DFT results

Task: estimate the r²SCAN+rVV10 with HSE06 band edges result for a LiF (100)/CaMg₂As₂ (101̄1) stack.
Answer: valence offset (film less substrate) -6.34 eV and conduction offset (film less substrate) 3.67 eV

Q: What does r2SCAN give for monoclinic Ca₃Cu₄Sn₄ (C2/m)?
A: The volume is 22.7 Å³/atom.

Q: What does r2SCAN give for monoclinic cerium diphosphide (CeP₂) (P2₁/c)?
A: The mean Bader charge (Ce) is 1.63 e and the mean Bader charge (P) is -0.81 e.

Q: What does r²SCAN+U give for orthorhombic AlMnO₅Y (Pbam)?
A: The vibrational free energy (50 K) is 79 meV/atom, the vibrational free energy (100 K) is 79 meV/atom, the vibrational free energy (200 K) is 73 meV/atom, the vibrational free energy (298 K) is 62 meV/atom, the vibrational free energy (600 K) is -6 meV/atom and the vibrational free energy (1000 K) is -151 meV/atom.

Q: What does r2SCAN give for trigonal Cd₂O₇Rb₂Si₂ (P3̄1m)?
A: The energy above hull is 21 meV/atom, the cohesive energy is 4.78 eV/atom and the density is 5.34 g/cm³.

Task: estimate the r²SCAN+rVV10 result for a-Si-La-O-N (cation ratio Si:La = 76:24, N/(N+O) = 0.48) (remark: a learned potential made the glass).
Answer: density 3.808 g/cm³, Young's modulus 113.009 GPa, mean coordination of the cations 4.669, mean bond length 2.000 Å and formation energy -2.193 eV/atom

Task: estimate the r²SCAN+rVV10 result for monoclinic LaSc₂Te₆Tl₃ (C2/m).
Answer: energy above hull 15 meV/atom, cohesive energy 4.04 eV/atom, density 6.71 g/cm³ and formation energy with spin-orbit coupling -1.106 eV/atom

Q: What does r²SCANh give for LaCu3Cr4O12 (Im-3)?
A: The volume is 9.7 Å³/atom.

Q: What does r²SCAN+rVV10 give for trigonal CI₂Y₂ (P3̄c1)?
A: The volume is 27.6 Å³/atom.

Q: What does r2SCAN give for MnPd6Cu3 (P21/m)?
A: The electrons per atom (filled shells, Mn 3d) is 5.4, the band centre from the Fermi level (filled shells, Mn 3d) is -3.05 eV, the electrons per atom (filled shells, Pd 4d) is 9.4, the band centre from the Fermi level (filled shells, Pd 4d) is -2.60 eV, the electrons per atom (filled shells, Cu 3d) is 9.8 and the band centre from the Fermi level (filled shells, Cu 3d) is -2.10 eV.

Q: What does r2SCAN give for tetragonal Al₃Au₄La₂Mg (P4̄m2)?
A: The quadrupole coupling size (Mg) is 3.01 MHz and the highest NQR line (Mg) is 0.904 MHz.

Q: What does r2SCAN give for orthorhombic lithium gallium oxide (LiGaO₂) (Pna2₁)?
A: The theoretical least direct gap is 3.97 eV.
In the lab, it shows a band gap of 5.6 eV (orthorhombic).

Task: estimate the r2SCAN result for La3Zn4Ge4 (C2/m).
Answer: electrons per atom (filled shells, Ge 4s) 1.5, band centre from the Fermi level (filled shells, Ge 4s) -8.80 eV, electrons per atom (filled shells, Ge 4p) 3.3 and band centre from the Fermi level (filled shells, Ge 4p) -2.73 eV

Q: What does r2SCAN give for the (11-20) surface of Co2Pd2Ni (R3m) (3.9 Å film)?
A: The net moment is 1.11 μB/atom.

Task: estimate the r²SCAN+rVV10 result for R-3m YOF(01-12) on Im-3m Mo(111) (remark: an idealized interface; this method failed its lab check).
Answer: inverse interface capacitance with frozen ions -0.9 m²/F and added equivalent oxide thickness with frozen ions -0.3 Å

Task: estimate the Boltzmann equation in the hybrid HSE06 result for hexagonal CaCo₂NiO₆ (P6₃/m).
Answer: share of the lattice thermal conductivity that is tunnelling between modes at 300 K by the Boltzmann equation in HSE06 1.00 %, ratio of the best direction's lattice thermal conductivity to the worst's at 300 K by the Boltzmann equation in HSE06 5.54, lattice thermal conductivity in its worst direction at 300 K by the Boltzmann equation in HSE06 10.24 W/(m K), mean width of the phonons, as a share of their frequency, at 300 K by the Boltzmann equation in HSE06 0.40 % and mean lattice thermal conductivity in HSE06 at 300 K 41.2 W/(m K)

Q: What does r²SCAN+rVV10 give for rhombohedral GeIn₄S₈Sn (R3m) (remark: metallic, and in good metals electrons carry most of the heat)?
A: The bulk over shear modulus is 9.25, the longitudinal sound speed is 3.96 km/s, the transverse sound speed is 1.22 km/s, the mean sound speed is 1.39 km/s, the Debye temperature is 143 K and the minimum lattice thermal conductivity is 0.43 W/(m K).

Q: What does r2SCAN give for NdRh2B2C (I4/mmm)?
A: The unscreened plasma energy of free electrons is 4.66 eV, the least unscreened plasma energy over polarisations is 4.32 eV, the lowest plasmon is 14.44 eV, the sunlight absorbed by an opaque piece is 46 %, the daylight through a 10 nm film is 25 % and the width of hyperbolic range is 0.00 eV.

Q: What does r2SCAN give for orthorhombic CoGa₂La₅ (Pbam)?
A: The electrons per atom (filled shells, Ga 4s) is 1.2, the band centre from the Fermi level (filled shells, Ga 4s) is -5.67 eV, the electrons per atom (filled shells, Ga 4p) is 2.1 and the band centre from the Fermi level (filled shells, Ga 4p) is -1.07 eV.

Task: estimate the PBEsol result for Cd3Zn2Se3Te2 (Cm) (-0.75% uniaxial strain along [100]).
Answer: mean electron mass 0.06 m_e

Task: estimate the HSE06 result for Ba3Sb2O8 (R-3m) (-2.4% biaxial strain in the (0001) plane).
Answer: strain normal to the (0001) plane 1.587 %

Task: estimate the r²SCAN+rVV10 shifted to the HSE06 gap result for monoclinic K₂MgS₆Zr₂ (C2/m).
Answer: refractive index at long wavelengths 2.36, electronic permittivity 5.55, refractive index at 589 nm 2.56, birefringence at long wavelengths 0.219, birefringence at 589 nm 0.329 and onset of direct absorption at 1 per μm 3.11 eV

Task: estimate the r²SCAN+rVV10 result for rhombohedral La₃Se₆Y (R3̄).
Answer: nearest neighbours (Y–Se) 2.81 Å and nearest neighbours (La–Se) 2.97 Å

Task: estimate the r²SCAN+rVV10 result for hexagonal Fr₂O₃Os (P6₃/mmc).
Answer: nearest neighbours (Os–O) 1.78 Å and nearest neighbours (Fr–O) 3.03 Å